Computed values

With r²SCAN, we obtain for tetragonal F₆Na₂Sn in P4₂/mnm, tetragonal a rigidity modulus of 17.7 GPa, a Young's modulus of elasticity of 46.5 GPa, a Poisson's ratio of 0.31, a mass per unit volume of 3.61 g/cm³, a bulk modulus B of 41.0 GPa and a universal anisotropy index A^U of 2.1. In the lab, F6Na2Sn (tetragonal) shows a density of 3.64 g/cm³.

Calculations on tetragonal AuF₄Rb in I4/mcm, tetragonal with r²SCAN yield an ωLO,max of 632 cm^-1.

Calculations on triclinic B₂CaO₈Si₂ in P1̄, triclinic with r²SCAN yield a rigidity modulus of 126 GPa, a Young's modulus of elasticity of 302 GPa, a Poisson's ratio of 0.20, a mass per unit volume of 3.77 g/cm³, a bulk modulus B of 163 GPa and a universal anisotropy index A^U of 0.63. Experiment gives B2CaO8Si2 (danburite, Pnma) a shear modulus of 64.2 GPa (single crystal, 298 K, isotropic aggregate value), a density of 3 g/cm³ (298 K, specific gravity) and a bulk modulus of 113.6 GPa (single crystal, isothermal, K' fixed at 4, single-crystal X-ray diffraction).

Calculations on triclinic C₁₆H₁₂O₂Se₉ in P1̄, triclinic (lattice parameters set to C₁₆H₁₂O₂S₉ values) with HSE06+D3(BJ) yield a computed band gap of 1.73 eV.

With r2SCAN+rVV10, we obtain for triclinic C₆H₅Cl₃Se in P1̄, triclinic a ΔE(VB1–VB2) of 0.01 eV.

Calculations on tetragonal Au₆CaZn in P4/mmm, tetragonal with r²SCAN yield a real dielectric function ε1(633 nm) of -14 and an imaginary part of the dielectric function at 633 nm of 13.

With r2SCAN+rVV10 with HSE06 band edges, we obtain for N on S's site in Mg2Ga2SeS4 in P-3m1 (site 2d at 1/3 2/3 0.4) an ε(0/-) − Ev of 0.16 eV and an Ec − ε(0/-) of 1.18 eV.

With r2SCAN shifted to the HSE06 gap, we obtain for orthorhombic EuLiO₂ in Pnma, orthorhombic a refractive index n (λ → ∞) of 1.93, a high-frequency relative permittivity of 3.72, an index of refraction n for 589 nm light of 2.00, an optical birefringence (λ → ∞) of 0.137, a birefringence (λ = 589 nm) of 0.162 and an Abbe number (νd) of 17.